{"compound": "Na2U2PuSe6", "space_group": "C2/m", "method": "r2SCAN+rVV10", "cohesive energy [eV/atom]": 4.73, "density [g/cm³]": 6.58, "formation energy with spin-orbit coupling [eV/atom]": -1.607}
{"compound": "CsI2Cl", "space_group": "R-3m", "method": "AFQMC", "cohesive energy [eV/atom]": 2.106}
{"compound": "CsNpSF2", "space_group": "Cmcm", "method": "DFT-r2SCAN", "cohesive energy [eV/atom]": 4.95, "density [g/cm³]": 5.82}
{"compound": "Y8PdZn2", "space_group": "C2/m", "method": "DFT-r2SCAN", "cohesive energy [eV/atom]": 3.90, "density [g/cm³]": 5.28}
{"compound": "Ba6GaN", "space_group": "R-3", "method": "DFT-r2SCAN", "cohesive energy [eV/atom]": 2.73, "density [g/cm³]": 4.11}
{"compound": "Ti5CrMn4", "space_group": "P4/mmm", "method": "DFT-r2SCAN", "cohesive energy [eV/atom]": 4.06, "density [g/cm³]": 6.07}
{"compound": "BaSr2F", "space_group": "Fd-3m", "method": "r2SCAN+rVV10", "cohesive energy [eV/atom]": 3.30, "density [g/cm³]": 3.02}
{"compound": "RbKSe5", "space_group": "Cm", "method": "AFQMC", "cohesive energy [eV/atom]": 2.753}